We ran r2SCAN on TiNbCu4 in Immm and found that its product of resistivity and electron mean free path along the least favourable axis is 19.0 ×10⁻¹⁶ Ω m². We ran r²SCAN with spin–orbit coupling on V₂Ru₅SiB₂ in P4/mbm and found that its m_orb(V) for M ∥ c is -0.010 μB and its V orbital moment for magnetization along the a axis is -0.006 μB. We ran r²SCAN shifted to the HSE06 gap on ScInTeO₆ in P312 and found that its refractive index at 589 nm (E ⊥ c) is 2.00 and its nc(589 nm) is 1.95. We ran r2SCAN on Na₂Al(OH)₄Cl in P4/nmm and found that its Na-projected mean phonon frequency is 171 cm⁻¹, its Al-projected mean phonon frequency is 462 cm⁻¹, its O-projected mean phonon frequency is 415 cm⁻¹, its H-projected mean phonon frequency is 1648 cm⁻¹ and its Cl-projected mean phonon frequency is 129 cm⁻¹. We ran r²SCAN+U on magnesium nickel oxide (Mg₂NiO₄) in Imma (calculated at 300 K) and found that its phonon frequency below which 50% of the heat is carried is 97 cm⁻¹ and its phonon frequency below which 90% of the heat is carried is 239 cm⁻¹. We ran r2SCAN on rubidium dysprosium holmium oxide (Rb₃Dy₂HoO₆) in C2/m and found that its mh* along a is 1.9 mₑ, its hole effective mass along b is 2.0 mₑ and its out-of-plane hole effective mass (⊥ ab) is 3.6 mₑ. We ran r2SCAN on Ca2PdPt4Sn3 in P-4m2 and found that its mean Ca Bader volume is 13.8 Å3, its mean Pd Bader volume is 19.5 Å3, its mean Pt Bader volume is 24.8 Å3 and its mean Sn Bader volume is 20.7 Å3. We ran HISS on cobalt cadmium germanide (Co₂CdGe₂) in P3̄m1 and found that its lowest ω_opt(Γ) (< 0 if imaginary) is 128.7 cm⁻¹.